First-principles data

HSE06 hybrid DFT predicts that NaTlCdCl6 in No. 163 has a calculated minimum vertical gap between the valence and conduction bands of 3.63 eV, a calculated Eg (with SOC) of 3.60 eV and a calculated direct gap Eg,dir with spin-orbit coupling included of 3.61 eV.